Calculated properties

With r2SCAN+rVV10, we obtain for Ba3Bi2 (Pnma) a calculated density of 6.07 g/cm^3, a formation energy ΔEcp relative to the most competing phases of 18 meV per atom and a cohesive energy (E_coh) of 3.51 eV/atom.
Calculations on La6Co13Sn (I4/mcm) with r2SCAN yield a calculated density of 7.49 g/cm^3.
With r2SCAN, we obtain for rhombohedral TaSi₃C₄ (R3m, no. 160) a calculated density of 5.750 g/cm^3, an average nearest-neighbor distance of 1.920 Å, an a of 3.143 Å, a c-axis lattice parameter of 31.72 Å and a ⟨d⟩ from the Ta site to its 4 NNs of 2.067 Å.
Calculations on tetragonal Nb₅Se₂ (I4/mmm, no. 139) with r2SCAN+rVV10 yield a calculated density of 7.83 g/cm^3, a formation energy ΔEcp relative to the most competing phases of 14 meV per atom, a cohesive energy (E_coh) of 6.14 eV/atom and a N(EF) of 0.62 per eV per atom.
With r2SCAN+D4, we obtain for AgBi5Nb4O18 (Cm) a calculated density of 8.00 g/cm^3 and a formation energy ΔEcp relative to the most competing phases of 6 meV per atom.
With r2SCAN+rVV10, we obtain for monoclinic ZrP₂S₆ (C2/m, no. 12) a calculated density of 2.59 g/cm^3, a formation energy ΔEcp relative to the most competing phases of 99 meV per atom and a cohesive energy (E_coh) of 4.20 eV/atom.
With r2SCAN, we obtain for tetragonal V₂NiGa (P4/mmm, no. 123) a calculated density of 7.48 g/cm^3.
With r2SCAN+rVV10, we obtain for Hf₃₁.₄Al₂.₄O₆₆.₃ glass (remark: a learned potential made the glass) a mass density (ρ) of 9.236 g/cm^3, an E of 156.712 GPa, an average cation coordination number of 6.396, an average distance between bonded atoms of 2.098 Å and an E_form of -3.699 eV/atom.
Calculations on tetragonal Ti₇Ta₂Pd₁₁ (P4mm, no. 99) (without spin polarization) with r2SCAN yield a calculated density of 9.85 g/cm^3, a cohesive energy (E_coh) of 5.22 eV/atom and a N(EF) of 0.578 per eV per atom.
In the lab, GeSe2 (layered, α-GeS2 type, P21/c) shows a density of 4.39 g/cm³. Calculations on trigonal germanium diselenide (GeSe₂) (P3̄m1, no. 164) with vdW-DF3-opt2 yield a calculated density of 5.63 g/cm^3, a formation energy ΔEcp relative to the most competing phases of 76 meV per atom and a N(EF) of 0.35 per eV per atom.
Calculations on tetragonal MoGa₅ (I4/m, no. 87) with r2SCAN yield a calculated density of 6.68 g/cm^3, a cohesive energy (E_coh) of 3.40 eV/atom and a N(EF) of 0.228 per eV per atom.
With r2SCAN, we obtain for cobalt-niobium-tantalum-zirconium glass (83 at.% Co, 6 at.% Nb, 6 at.% Ta and 5 at.% Zr) (remark: a learned potential made the glass) a mass density (ρ) of 9.49 g/cm^3.